Calculated properties

Cu3Ag [P4/nmm], C_i defect; DFT-r2SCAN; volume occupied by a single inserted C atom: 15.0 Å3; change in total magnetization of the cell upon insertion of one C atom: 0.00 μB